Q: What does r²SCAN+SOC give for p-type transport in hexagonal WTe$_2$ (P-6m2) (remark: The undoped crystal's own electrons and holes change the coefficient by 10 μV/K or more up to 10¹⁹ per cm³ at 900 K, and the second set's often at heavier doping and lower temperature too. Those values hang on the gap, and on giving electrons and holes the same relaxation time. r2SCAN usually makes a gap too narrow)?
A: The absolute Seebeck coefficient S(T = 300 K) at doping level N = 1e+18 cm⁻³ is 446 uV/K, the absolute Seebeck coefficient S(T = 300 K) at doping level N = 1e+19 cm⁻³ is 257 uV/K, the absolute Seebeck coefficient S(T = 300 K) at doping level N = 1e+20 cm⁻³ is 110 uV/K and the absolute Seebeck coefficient S(T = 300 K) at doping level N = 1e+21 cm⁻³ is 31 uV/K.

Task: estimate the HSE06+SOC result for electrons in SrB2O4 (P21/c).
Answer: absolute Seebeck coefficient S(T = 300 K) at doping level N = 1e+18 cm⁻³ -457 uV/K, absolute Seebeck coefficient S(T = 300 K) at doping level N = 1e+19 cm⁻³ -266 uV/K, absolute Seebeck coefficient S(T = 300 K) at doping level N = 1e+20 cm⁻³ -128 uV/K and absolute Seebeck coefficient S(T = 300 K) at doping level N = 1e+21 cm⁻³ -55 uV/K

Q: What does r²SCAN+SOC give for p-type transport in tetragonal ZnSiSb$_2$ (I-42d) (remark: The undoped crystal's own electrons and holes change the coefficient by 10 μV/K or more up to 10¹⁹ per cm³ at 900 K, and the second set's often at heavier doping and lower temperature too. Those values hang on the gap, and on giving electrons and holes the same relaxation time. r2SCAN usually makes a gap too narrow. HSE06 gives these bands a gap of 1.02 eV)?
A: The absolute Seebeck coefficient S(T = 300 K) at doping level N = 1e+18 cm⁻³ is 360 uV/K, the absolute Seebeck coefficient S(T = 300 K) at doping level N = 1e+19 cm⁻³ is 190 uV/K and the absolute Seebeck coefficient S(T = 300 K) at doping level N = 1e+20 cm⁻³ is 70 uV/K.

Task: estimate the r²SCAN+SOC result for mobile holes (h⁺) in BiKRb2F6 (Fm-3m).
Answer: absolute Seebeck coefficient S(T = 300 K) at doping level N = 1e+18 cm⁻³ 720 uV/K, absolute Seebeck coefficient S(T = 300 K) at doping level N = 1e+19 cm⁻³ 522 uV/K, absolute Seebeck coefficient S(T = 300 K) at doping level N = 1e+20 cm⁻³ 325 uV/K and absolute Seebeck coefficient S(T = 300 K) at doping level N = 1e+21 cm⁻³ 140 uV/K

Q: What does r²SCAN+SOC give for p-type transport in hexagonal Mg$_2$Ti$_3$O$_8$ (P6$_3$mc) (remark: The holes are so heavy that they may hop rather than move in bands, which the calculation assumes)?
A: The absolute Seebeck coefficient S(T = 300 K) at doping level N = 1e+18 cm⁻³ is 826 uV/K, the absolute Seebeck coefficient S(T = 300 K) at doping level N = 1e+19 cm⁻³ is 628 uV/K, the absolute Seebeck coefficient S(T = 300 K) at doping level N = 1e+20 cm⁻³ is 430 uV/K and the absolute Seebeck coefficient S(T = 300 K) at doping level N = 1e+21 cm⁻³ is 234 uV/K.

Q: What does r²SCAN+SOC give for electron carriers in rhombohedral NaHF$_2$ (R-3m)?
A: The absolute Seebeck coefficient S(T = 300 K) at doping level N = 1e+18 cm⁻³ is -433 uV/K, the absolute Seebeck coefficient S(T = 300 K) at doping level N = 1e+19 cm⁻³ is -240 uV/K and the absolute Seebeck coefficient S(T = 300 K) at doping level N = 1e+20 cm⁻³ is -84 uV/K.

Q: What does HSE06+SOC give for electrons in Mg(H2PO4)2·4H2O (P-1)?
A: The absolute Seebeck coefficient S(T = 300 K) at doping level N = 1e+18 cm⁻³ is -406 uV/K, the absolute Seebeck coefficient S(T = 300 K) at doping level N = 1e+19 cm⁻³ is -215 uV/K and the absolute Seebeck coefficient S(T = 300 K) at doping level N = 1e+20 cm⁻³ is -68 uV/K.

Task: estimate the r²SCAN+SOC result for electrons in Ba3SrN2F2 (Cm).
Answer: absolute Seebeck coefficient S(T = 300 K) at doping level N = 1e+18 cm⁻³ -521 uV/K, absolute Seebeck coefficient S(T = 300 K) at doping level N = 1e+19 cm⁻³ -327 uV/K, absolute Seebeck coefficient S(T = 300 K) at doping level N = 1e+20 cm⁻³ -154 uV/K and absolute Seebeck coefficient S(T = 300 K) at doping level N = 1e+21 cm⁻³ -39 uV/K

Q: What does HSE06+SOC give for electron carriers in rhombohedral ZrNb$_3$O$_6$ (R-3)?
A: The absolute Seebeck coefficient S(T = 300 K) at doping level N = 1e+18 cm⁻³ is -713 uV/K, the absolute Seebeck coefficient S(T = 300 K) at doping level N = 1e+19 cm⁻³ is -515 uV/K, the absolute Seebeck coefficient S(T = 300 K) at doping level N = 1e+20 cm⁻³ is -317 uV/K and the absolute Seebeck coefficient S(T = 300 K) at doping level N = 1e+21 cm⁻³ is -123 uV/K.

Q: What does HSE06+SOC give for electron carriers in orthorhombic Sr$_2$MgSbAs (Cmc2$_1$)?
A: The absolute Seebeck coefficient S(T = 300 K) at doping level N = 1e+18 cm⁻³ is -406 uV/K, the absolute Seebeck coefficient S(T = 300 K) at doping level N = 1e+19 cm⁻³ is -219 uV/K, the absolute Seebeck coefficient S(T = 300 K) at doping level N = 1e+20 cm⁻³ is -79 uV/K and the absolute Seebeck coefficient S(T = 300 K) at doping level N = 1e+21 cm⁻³ is -31 uV/K.

Task: estimate the HSE06+SOC result for electron carriers in rhombohedral MgCN$_2$ (R-3m).
Answer: absolute Seebeck coefficient S(T = 300 K) at doping level N = 1e+18 cm⁻³ -588 uV/K, absolute Seebeck coefficient S(T = 300 K) at doping level N = 1e+19 cm⁻³ -391 uV/K, absolute Seebeck coefficient S(T = 300 K) at doping level N = 1e+20 cm⁻³ -200 uV/K and absolute Seebeck coefficient S(T = 300 K) at doping level N = 1e+21 cm⁻³ -61 uV/K

Task: estimate the r²SCAN+SOC result for electron carriers in orthorhombic BiCuZrS$_4$ (Imma) (remark: The undoped crystal's own electrons and holes change the coefficient by 10 μV/K or more up to 10¹⁸ per cm³ at 600 K and up to 10¹⁹ at 900 K, and the second set's often at heavier doping and lower temperature too. Those values hang on the gap, and on giving electrons and holes the same relaxation time. r2SCAN usually makes a gap too narrow. HSE06 gives these bands a gap of 0.87 eV).
Answer: absolute Seebeck coefficient S(T = 300 K) at doping level N = 1e+18 cm⁻³ -376 uV/K, absolute Seebeck coefficient S(T = 300 K) at doping level N = 1e+19 cm⁻³ -191 uV/K, absolute Seebeck coefficient S(T = 300 K) at doping level N = 1e+20 cm⁻³ -81 uV/K and absolute Seebeck coefficient S(T = 300 K) at doping level N = 1e+21 cm⁻³ -22 uV/K

Q: What does HSE06+SOC give for electron carriers in hexagonal Ba$_3$Sr$_3$Sb$_2$N$_2$ (P6$_3$/mmc)?
A: The absolute Seebeck coefficient S(T = 300 K) at doping level N = 1e+18 cm⁻³ is -456 uV/K, the absolute Seebeck coefficient S(T = 300 K) at doping level N = 1e+19 cm⁻³ is -264 uV/K and the absolute Seebeck coefficient S(T = 300 K) at doping level N = 1e+20 cm⁻³ is -107 uV/K.

Q: What does r²SCAN+SOC give for electrons in Cd3BeO4 (Pmn21) (remark: The undoped crystal's own electrons and holes change the coefficient by 10 μV/K or more up to 10¹⁸ per cm³ at 900 K, and the second set's often at heavier doping and lower temperature too. Those values hang on the gap, and on giving electrons and holes the same relaxation time. r2SCAN usually makes a gap too narrow. HSE06 gives these bands a gap of 1.84 eV)?
A: The absolute Seebeck coefficient S(T = 300 K) at doping level N = 1e+18 cm⁻³ is -285 uV/K, the absolute Seebeck coefficient S(T = 300 K) at doping level N = 1e+19 cm⁻³ is -116 uV/K and the absolute Seebeck coefficient S(T = 300 K) at doping level N = 1e+20 cm⁻³ is -33 uV/K.

Q: What does r²SCAN+SOC give for electron carriers in monoclinic Ba$_3$V$_4$O$_{13}$ (C2/c) (remark: The electrons are so heavy that they may hop rather than move in bands, which the calculation assumes)?
A: The absolute Seebeck coefficient S(T = 300 K) at doping level N = 1e+18 cm⁻³ is -742 uV/K, the absolute Seebeck coefficient S(T = 300 K) at doping level N = 1e+19 cm⁻³ is -543 uV/K, the absolute Seebeck coefficient S(T = 300 K) at doping level N = 1e+20 cm⁻³ is -344 uV/K and the absolute Seebeck coefficient S(T = 300 K) at doping level N = 1e+21 cm⁻³ is -139 uV/K.

Task: estimate the r²SCAN+SOC result for p-type transport in orthorhombic ScInO$_3$ (Pnma).
Answer: absolute Seebeck coefficient S(T = 300 K) at doping level N = 1e+18 cm⁻³ 588 uV/K, absolute Seebeck coefficient S(T = 300 K) at doping level N = 1e+19 cm⁻³ 391 uV/K, absolute Seebeck coefficient S(T = 300 K) at doping level N = 1e+20 cm⁻³ 203 uV/K and absolute Seebeck coefficient S(T = 300 K) at doping level N = 1e+21 cm⁻³ 71 uV/K

Task: estimate the HSE06+SOC result for electron carriers in monoclinic Mg$_2$Cd$_2$TeSe$_3$ (C2).
Answer: absolute Seebeck coefficient S(T = 300 K) at doping level N = 1e+18 cm⁻³ -269 uV/K, absolute Seebeck coefficient S(T = 300 K) at doping level N = 1e+19 cm⁻³ -104 uV/K and absolute Seebeck coefficient S(T = 300 K) at doping level N = 1e+20 cm⁻³ -27 uV/K

Task: estimate the HSE06+SOC result for electrons in LiCa3SbO6 (R-3c).
Answer: absolute Seebeck coefficient S(T = 300 K) at doping level N = 1e+18 cm⁻³ -387 uV/K, absolute Seebeck coefficient S(T = 300 K) at doping level N = 1e+19 cm⁻³ -198 uV/K and absolute Seebeck coefficient S(T = 300 K) at doping level N = 1e+20 cm⁻³ -61 uV/K

Q: What does r²SCAN+SOC give for p-type transport in lapieite (CuNiSbS$_3$) (remark: The undoped crystal's own electrons and holes change the coefficient by 10 μV/K or more up to 10¹⁹ per cm³ at 600 K and up to 10²⁰ at 900 K, and the second set's often at heavier doping and lower temperature too. Those values hang on the gap, and on giving electrons and holes the same relaxation time. r2SCAN usually makes a gap too narrow)?
A: The absolute Seebeck coefficient S(T = 300 K) at doping level N = 1e+18 cm⁻³ is 593 uV/K, the absolute Seebeck coefficient S(T = 300 K) at doping level N = 1e+19 cm⁻³ is 396 uV/K, the absolute Seebeck coefficient S(T = 300 K) at doping level N = 1e+20 cm⁻³ is 212 uV/K and the absolute Seebeck coefficient S(T = 300 K) at doping level N = 1e+21 cm⁻³ is 84 uV/K.

Task: estimate the hybrid DFT (HSE06) result for electron carriers in triclinic Bi$_2$O(SO$_4$)$_2$ (P-1).
Answer: absolute Seebeck coefficient S(T = 300 K) at doping level N = 1e+18 cm⁻³ -598 uV/K, absolute Seebeck coefficient S(T = 300 K) at doping level N = 1e+19 cm⁻³ -400 uV/K, absolute Seebeck coefficient S(T = 300 K) at doping level N = 1e+20 cm⁻³ -200 uV/K and absolute Seebeck coefficient S(T = 300 K) at doping level N = 1e+21 cm⁻³ -7 uV/K

Q: What does HSE06+SOC give for p-type transport in monoclinic Ti(AsO$_4$)F (C2/c)?
A: The absolute Seebeck coefficient S(T = 300 K) at doping level N = 1e+18 cm⁻³ is 640 uV/K, the absolute Seebeck coefficient S(T = 300 K) at doping level N = 1e+19 cm⁻³ is 442 uV/K, the absolute Seebeck coefficient S(T = 300 K) at doping level N = 1e+20 cm⁻³ is 249 uV/K and the absolute Seebeck coefficient S(T = 300 K) at doping level N = 1e+21 cm⁻³ is 92 uV/K.

Task: estimate the r²SCAN+SOC result for holes in Ba8PtSi2O14 (C2/m) (remark: The holes are so heavy that they may hop rather than move in bands, which the calculation assumes).
Answer: absolute Seebeck coefficient S(T = 300 K) at doping level N = 1e+18 cm⁻³ 726 uV/K, absolute Seebeck coefficient S(T = 300 K) at doping level N = 1e+19 cm⁻³ 527 uV/K, absolute Seebeck coefficient S(T = 300 K) at doping level N = 1e+20 cm⁻³ 327 uV/K and absolute Seebeck coefficient S(T = 300 K) at doping level N = 1e+21 cm⁻³ 111 uV/K

Q: What does HSE06+SOC give for electron carriers in orthorhombic Ga$_2$S$_3$ (Imm2)?
A: The absolute Seebeck coefficient S(T = 300 K) at doping level N = 1e+18 cm⁻³ is -323 uV/K, the absolute Seebeck coefficient S(T = 300 K) at doping level N = 1e+19 cm⁻³ is -144 uV/K and the absolute Seebeck coefficient S(T = 300 K) at doping level N = 1e+20 cm⁻³ is -41 uV/K.

Q: What does r²SCAN+SOC give for holes in Ti2GeO6 (P42/mnm)?
A: The absolute Seebeck coefficient S(T = 300 K) at doping level N = 1e+18 cm⁻³ is 570 uV/K, the absolute Seebeck coefficient S(T = 300 K) at doping level N = 1e+19 cm⁻³ is 372 uV/K, the absolute Seebeck coefficient S(T = 300 K) at doping level N = 1e+20 cm⁻³ is 184 uV/K and the absolute Seebeck coefficient S(T = 300 K) at doping level N = 1e+21 cm⁻³ is 52 uV/K.